Calculated properties

barium erbium manganese oxide BaEr$_2$MnO$_5$ in Immm, #71 / r²SCAN (remark: another spin order may be lower) / net magnetic moment: 10.29 μB per formula unit